Calculated properties

| crystal | symmetry | functional | result |
|---|---|---|---|
| rhombohedral W2Mo5 | No. 166 | r2SCAN meta-GGA | energy above hull 3 meV/atom; cohesive energy 6.30 eV/atom; states at Fermi level 0.50 per eV per atom; unenhanced Sommerfeld coefficient 8.26 mJ/(mol K²); density 12.79 g/cm³; formation energy with spin-orbit coupling 0.005 eV/atom |
| Ho4NiB14 | P4/mnc | r2SCAN meta-GGA | energy above hull 0.0 meV/atom; states at Fermi level 0.12 per eV per atom; unenhanced Sommerfeld coefficient 5.5 mJ/(mol K²); density 7.49 g/cm³ |
| orthorhombic ZrNiCu | No. 63 | r2SCAN meta-GGA | energy above hull 0.0 meV/atom; cohesive energy 5.09 eV/atom; states at Fermi level 0.53 per eV per atom; unenhanced Sommerfeld coefficient 3.75 mJ/(mol K²); density 8.02 g/cm³ |
| trigonal CrMnAlC | No. 164 | r2SCAN meta-GGA | energy above hull 16 meV/atom; cohesive energy 4.63 eV/atom; states at Fermi level 0.41 per eV per atom; unenhanced Sommerfeld coefficient 3.84 mJ/(mol K²); density 5.48 g/cm³ |
| Ag3SiS4 | I-42m | r2SCAN meta-GGA | energy above hull 30 meV/atom; cohesive energy 3.50 eV/atom; states at Fermi level 0.91 per eV per atom; unenhanced Sommerfeld coefficient 17.12 mJ/(mol K²); density 4.59 g/cm³ |
| TaPd2Pt | I4/mmm | r2SCAN meta-GGA | energy above hull 26 meV/atom; cohesive energy 6.05 eV/atom; states at Fermi level 0.37 per eV per atom; unenhanced Sommerfeld coefficient 3.48 mJ/(mol K²); density 15.94 g/cm³; formation energy with spin-orbit coupling -0.579 eV/atom |
| monoclinic Ag3AlSn | No. 11 | r2SCAN meta-GGA | energy above hull 117 meV/atom; cohesive energy 3.03 eV/atom; states at Fermi level 0.32 per eV per atom; unenhanced Sommerfeld coefficient 3.75 mJ/(mol K²); density 8.37 g/cm³; formation energy with spin-orbit coupling 0.066 eV/atom |
| orthorhombic K6ZnBi5 | No. 59 | r2SCAN+rVV10 | energy above hull 0.0 meV/atom; cohesive energy 2.13 eV/atom; states at Fermi level 0.21 per eV per atom; unenhanced Sommerfeld coefficient 6.0 mJ/(mol K²); density 4.67 g/cm³; formation energy with spin-orbit coupling -0.477 eV/atom |
| tetragonal Cu3Ga2Cr12Se24 | No. 119 | r2SCAN meta-GGA | energy above hull 2 meV/atom; cohesive energy 3.68 eV/atom; states at Fermi level 0.31 per eV per atom; unenhanced Sommerfeld coefficient 29.9 mJ/(mol K²); density 5.55 g/cm³ |
| tetragonal CaRuSn | No. 129 | r2SCAN meta-GGA | energy above hull 49 meV/atom; cohesive energy 4.33 eV/atom; states at Fermi level 0.30 per eV per atom; unenhanced Sommerfeld coefficient 2.13 mJ/(mol K²); density 6.06 g/cm³; formation energy with spin-orbit coupling -0.450 eV/atom |
| tetragonal SrIrAl5 | No. 123 | r2SCAN meta-GGA | energy above hull 141 meV/atom; cohesive energy 4.27 eV/atom; states at Fermi level 0.28 per eV per atom; unenhanced Sommerfeld coefficient 4.55 mJ/(mol K²); density 5.09 g/cm³; formation energy with spin-orbit coupling -0.424 eV/atom |
| tetragonal NdCoSi3 | No. 107 | r2SCAN meta-GGA | energy above hull 0.0 meV/atom; states at Fermi level 0.34 per eV per atom; unenhanced Sommerfeld coefficient 4.00 mJ/(mol K²); density 5.88 g/cm³ |
| LaBi3 | I4/mmm | r2SCAN+rVV10 | energy above hull 56 meV/atom; cohesive energy 3.58 eV/atom; states at Fermi level 0.64 per eV per atom; unenhanced Sommerfeld coefficient 6.04 mJ/(mol K²); density 10.22 g/cm³; formation energy with spin-orbit coupling -0.614 eV/atom |
| tetragonal MoMnNi2 | No. 139 | r2SCAN meta-GGA | energy above hull 154 meV/atom; cohesive energy 4.56 eV/atom; states at Fermi level 0.94 per eV per atom; unenhanced Sommerfeld coefficient 8.84 mJ/(mol K²); density 9.09 g/cm³ |
| monoclinic Na2CrNpSe4 | No. 10 | r2SCAN meta-GGA | energy above hull 71 meV/atom; cohesive energy 3.89 eV/atom; states at Fermi level 0.23 per eV per atom; unenhanced Sommerfeld coefficient 4.32 mJ/(mol K²); density 5.65 g/cm³; formation energy with spin-orbit coupling -1.361 eV/atom |
| monoclinic Sr2CoRhO6 | No. 12 | r2SCAN+U | energy above hull 0.0 meV/atom; states at Fermi level 0.23 per eV per atom; unenhanced Sommerfeld coefficient 5.3 mJ/(mol K²); density 6.03 g/cm³ |